Computed values

## Bi3TiSbO9 (space group P21, monoclinic)
r2SCAN results
number of electrons in occupied 6s states per Bi atom: 1.8
Bi 6s-band center vs. VBM (occupied states): -7.91 eV
number of electrons in occupied 6p states per Bi atom: 1.3
Bi 6p-band center vs. VBM (occupied states): -3.39 eV
number of electrons in occupied 3d states per Ti atom: 2.0
Ti 3d-band center vs. VBM (occupied states): -2.98 eV

## YbCo(OH)2Cl2 (space group Pm, monoclinic)
r²SCAN+U+rVV10 results
number of electrons in occupied 5d states per Yb atom: 1.0
mean energy of the filled ytterbium 5d states measured from the Fermi level: -6.17 eV
number of electrons in occupied 4f states per Yb atom: 13.4
mean energy of the filled ytterbium 4f states measured from the Fermi level: -0.68 eV
number of electrons in occupied 3d states per Co atom: 7.4
mean energy of the filled cobalt 3d states measured from the Fermi level: -3.84 eV

## Hf3Cu2Ga4 (space group C2/m, monoclinic)
r2SCAN results
number of electrons in occupied 5d states per Hf atom: 3.2
mean energy of the filled hafnium 5d states measured from the Fermi level: -2.40 eV
number of electrons in occupied 3d states per Cu atom: 9.6
mean energy of the filled copper 3d states measured from the Fermi level: -3.57 eV
number of electrons in occupied 4s states per Ga atom: 1.0
mean energy of the filled gallium 4s states measured from the Fermi level: -7.31 eV

## Tl3RuBr2F6 (space group C2/m, monoclinic)
r2SCAN results
number of electrons in occupied 4p states per Br atom: 5.3
mean energy of the filled bromine 4p states measured from the Fermi level: -1.63 eV
number of electrons in occupied 2p states per F atom: 5.5
mean energy of the filled fluorine 2p states measured from the Fermi level: -4.97 eV

## Y4GeTeS2 (space group P2/m, monoclinic)
r2SCAN results
number of electrons in occupied 4d states per Y atom: 2.1
number of electrons in occupied 4s states per Ge atom: 1.3
mean energy of the filled germanium 4s states measured from the Fermi level: -8.47 eV
number of electrons in occupied 4p states per Ge atom: 3.3
mean energy of the filled germanium 4p states measured from the Fermi level: -1.98 eV
number of electrons in occupied 5s states per Te atom: 1.6

## Sr2GaSnSe5 (space group Cmc21, orthorhombic)
r²SCAN+rVV10 results
number of electrons in occupied 4s states per Ga atom: 1.1
mean energy of the filled gallium 4s states measured from the Fermi level: -7.73 eV
number of electrons in occupied 4p states per Ga atom: 1.8
number of electrons in occupied 5s states per Sn atom: 1.6
mean energy of the filled tin 5s states measured from the Fermi level: -6.39 eV
number of electrons in occupied 5p states per Sn atom: 1.9

## Y2Rh3PtIn2 (space group P3m1, trigonal)
r2SCAN results
number of electrons in occupied 5s states per In atom: 1.2
mean energy of the filled indium 5s states measured from the Fermi level: -6.11 eV
number of electrons in occupied 5p states per In atom: 2.0
mean energy of the filled indium 5p states measured from the Fermi level: -3.07 eV

## LaAgSi2 (space group P21/m)
r2SCAN results
number of electrons in occupied 5d states per La atom: 2.3
mean energy of the filled lanthanum 5d states measured from the Fermi level: -2.65 eV
number of electrons in occupied 4f states per La atom: 0.2
mean energy of the filled lanthanum 4f states measured from the Fermi level: -1.98 eV
number of electrons in occupied 4d states per Ag atom: 9.7
mean energy of the filled silver 4d states measured from the Fermi level: -5.94 eV

## Cs2NbTe3 (space group Cmcm)
r²SCAN+rVV10 results
number of electrons in occupied 5p states per Te atom: 4.7
Te 5p-band center vs. VBM (occupied states): -2.26 eV

## LaCu6Ge2 (space group P4/mmm)
r2SCAN results
number of electrons in occupied 5d states per La atom: 2.3
mean energy of the filled lanthanum 5d states measured from the Fermi level: -2.70 eV
number of electrons in occupied 4f states per La atom: 0.2
mean energy of the filled lanthanum 4f states measured from the Fermi level: -2.04 eV
number of electrons in occupied 3d states per Cu atom: 9.8
mean energy of the filled copper 3d states measured from the Fermi level: -3.15 eV

## PbGa2Br2Cl2 (space group C2/m, monoclinic)
r²SCAN+rVV10 results
number of electrons in occupied 4p states per Br atom: 5.3
Br 4p-band center vs. VBM (occupied states): -2.36 eV
number of electrons in occupied 3p states per Cl atom: 5.4
Cl 3p-band center vs. VBM (occupied states): -2.68 eV

## C6H10Br2N2 (space group P21/c)
r²SCAN+rVV10 results
number of electrons in occupied 4p states per Br atom: 5.7
Br 4p-band center vs. VBM (occupied states): -0.60 eV

## Ba2BiNbO6 (space group R-3, rhombohedral)
r2SCAN results
number of electrons in occupied 5p states per Ba atom: 5.9
Ba 5p-band center vs. VBM (occupied states): -11.98 eV
number of electrons in occupied 6s states per Bi atom: 1.7
Bi 6s-band center vs. VBM (occupied states): -8.50 eV
number of electrons in occupied 6p states per Bi atom: 1.3
Bi 6p-band center vs. VBM (occupied states): -4.76 eV

## IrZn2Si (space group P63/mmc)
r2SCAN results
number of electrons in occupied 5d states per Ir atom: 8.4
mean energy of the filled iridium 5d states measured from the Fermi level: -3.70 eV
number of electrons in occupied 3d states per Zn atom: 10
mean energy of the filled zinc 3d states measured from the Fermi level: -7.58 eV
number of electrons in occupied 3p states per Si atom: 3.2
mean energy of the filled silicon 3p states measured from the Fermi level: -4.47 eV

## In4GaI5 (space group I4/m, tetragonal)
r²SCAN+rVV10 results
number of electrons in occupied 5p states per I atom: 5.2
I 5p-band center vs. VBM (occupied states): -2.94 eV

## Y2FeSn2 (space group C2/m, monoclinic)
r2SCAN results
number of electrons in occupied 4d states per Y atom: 2.1
mean energy of the filled yttrium 4d states measured from the Fermi level: -1.98 eV
number of electrons in occupied 3d states per Fe atom: 6.7
mean energy of the filled iron 3d states measured from the Fermi level: -2.59 eV
number of electrons in occupied 5s states per Sn atom: 1.4
mean energy of the filled tin 5s states measured from the Fermi level: -7.87 eV

## HAsTeO5 (space group P21/c)
r²SCAN+rVV10 results
number of electrons in occupied 1s states per H atom: 0.3
H 1s-band center vs. VBM (occupied states): -6.88 eV
number of electrons in occupied 4s states per As atom: 0.6
As 4s-band center vs. VBM (occupied states): -9.16 eV
number of electrons in occupied 4p states per As atom: 1.2
As 4p-band center vs. VBM (occupied states): -5.16 eV

## Sc4V2Zn3C3 (space group C2/c, monoclinic)
r2SCAN results
number of electrons in occupied 3d states per Sc atom: 1.9
mean energy of the filled scandium 3d states measured from the Fermi level: -1.97 eV
number of electrons in occupied 3d states per V atom: 3.9
mean energy of the filled vanadium 3d states measured from the Fermi level: -2.12 eV
number of electrons in occupied 3d states per Zn atom: 9.9
mean energy of the filled zinc 3d states measured from the Fermi level: -7.08 eV

## MgPtP (space group Pmc21)
r2SCAN results
number of electrons in occupied 5d states per Pt atom: 8.9
mean energy of the filled platinum 5d states measured from the Fermi level: -4.54 eV
number of electrons in occupied 3p states per P atom: 4.2
mean energy of the filled phosphorus 3p states measured from the Fermi level: -4.62 eV

## Ba2Pt3Ga (space group Pmm2, orthorhombic)
r2SCAN results
number of electrons in occupied 4p states per Ga atom: 2.2
mean energy of the filled gallium 4p states measured from the Fermi level: -2.83 eV

## La2ON (space group R-3m)
r2SCAN results
number of electrons in occupied 2p states per N atom: 3.9
mean energy of the filled nitrogen 2p states measured from the Fermi level: -2.88 eV

## Mn3Ni (space group P4/mmm, tetragonal)
r2SCAN results
number of electrons in occupied 3d states per Mn atom: 5.6
mean energy of the filled manganese 3d states measured from the Fermi level: -3.42 eV
number of electrons in occupied 3d states per Ni atom: 8.8
mean energy of the filled nickel 3d states measured from the Fermi level: -2.71 eV

## C22H12Br4FeO2S16 (space group P1, triclinic)
r²SCAN+rVV10 results
number of electrons in occupied 2p states per O atom: 4.5
mean energy of the filled oxygen 2p states measured from the Fermi level: -5.38 eV
number of electrons in occupied 3p states per S atom: 3.7
mean energy of the filled sulfur 3p states measured from the Fermi level: -5.02 eV
number of electrons in occupied 4p states per Br atom: 5.5
mean energy of the filled bromine 4p states measured from the Fermi level: -3.16 eV

## Ti2NbP (space group Cmcm, orthorhombic)
r2SCAN results
number of electrons in occupied 3d states per Ti atom: 3.0
mean energy of the filled titanium 3d states measured from the Fermi level: -1.75 eV
number of electrons in occupied 4d states per Nb atom: 4.4
mean energy of the filled niobium 4d states measured from the Fermi level: -2.05 eV
number of electrons in occupied 3p states per P atom: 3.8
mean energy of the filled phosphorus 3p states measured from the Fermi level: -4.65 eV

## Pd5Cu3 (space group Fmmm, orthorhombic)
r2SCAN results
number of electrons in occupied 4d states per Pd atom: 9.4
mean energy of the filled palladium 4d states measured from the Fermi level: -2.62 eV
number of electrons in occupied 3d states per Cu atom: 9.8
mean energy of the filled copper 3d states measured from the Fermi level: -2.10 eV

## KFeAs2O7 (space group P-1)
r²SCAN+U results
number of electrons in occupied 4p states per As atom: 1.2
As 4p-band center vs. VBM (occupied states): -4.60 eV
number of electrons in occupied 2p states per O atom: 5.0
O 2p-band center vs. VBM (occupied states): -2.28 eV

## EuCd2 (space group Imma, orthorhombic)
r2SCAN results
number of electrons in occupied 5d states per Eu atom: 2.0
mean energy of the filled europium 5d states measured from the Fermi level: -1.91 eV
number of electrons in occupied 4f states per Eu atom: 6.9
mean energy of the filled europium 4f states measured from the Fermi level: -0.40 eV
number of electrons in occupied 4d states per Cd atom: 9.9
mean energy of the filled cadmium 4d states measured from the Fermi level: -9.01 eV

## Y3Cu2Ga (space group P-3m1, trigonal)
r2SCAN results
number of electrons in occupied 4p states per Ga atom: 2.6
mean energy of the filled gallium 4p states measured from the Fermi level: -1.89 eV

## Zr2MnIr (space group P4/mmm, tetragonal)
r2SCAN results
number of electrons in occupied 4d states per Zr atom: 3.1
mean energy of the filled zirconium 4d states measured from the Fermi level: -2.57 eV
number of electrons in occupied 3d states per Mn atom: 5.7
mean energy of the filled manganese 3d states measured from the Fermi level: -2.31 eV
number of electrons in occupied 5d states per Ir atom: 7.9
mean energy of the filled iridium 5d states measured from the Fermi level: -3.45 eV

## K2H2P2O6·2H2O (space group P21/c, monoclinic)
r2SCAN results
number of electrons in occupied 2p states per O atom: 5.0
O 2p-band center vs. VBM (occupied states): -3.00 eV

## Ba2Y2O5 (space group P4/mmm)
r2SCAN results
number of electrons in occupied 5p states per Ba atom: 5.9
Ba 5p-band center vs. VBM (occupied states): -11.47 eV
number of electrons in occupied 4d states per Y atom: 1.4
Y 4d-band center vs. VBM (occupied states): -2.13 eV
number of electrons in occupied 2p states per O atom: 5.1
O 2p-band center vs. VBM (occupied states): -1.54 eV

## NiRhCuIn (space group F-43m)
r2SCAN results
number of electrons in occupied 3d states per Ni atom: 9.0
mean energy of the filled nickel 3d states measured from the Fermi level: -1.32 eV
number of electrons in occupied 4d states per Rh atom: 8.6
mean energy of the filled rhodium 4d states measured from the Fermi level: -2.21 eV
number of electrons in occupied 3d states per Cu atom: 9.7
mean energy of the filled copper 3d states measured from the Fermi level: -2.46 eV